First-principles data

[PBE] orthorhombic CsSrCl₃ (Pnma, No. 62): unit cell volume = 731.2 Å³, number of formula units Z = 4
[HSEsol] tetragonal Ir₅Ni (P4/mmm, No. 123): unit cell volume (6 atoms) = 78.93 Å³, volume per atom = 13.15 Å³
[MACE-MPA-0 (machine-learned potential)] rhombohedral Au₄In₃Sn₃Sb₂ (R3m, No. 160): unit cell volume (hexagonal axes) = 937.9 Å³, number of formula units Z = 3
[r2SCAN] Sr2ThO4 (Pbam): volume of the unit cell = 238.7 Å³, number of formula units Z = 2
[r2SCAN] tetragonal Sc₅Cu₄Ga (P4/mmm, No. 123): unit cell volume = 173.0 Å³, number of formula units Z = 1, volume per atom = 17.30 Å³
[PBEsol] ordered Hf₀.₅Zr₀.₅O₂ (Cmmm, No. 65): volume of the unit cell = 150.3 Å³, number of atoms in the cell = 12
[r2SCAN] PuOTe (P4/nmm): unit-cell volume (6 atoms) = 122.1 Å³, volume per atom = 20.35 Å³
[r2SCAN] orthorhombic ordered FeGa₀.₅Al₀.₅ (Pmmm, No. 47): volume of the conventional unit cell (16 atoms) = 207.5 Å³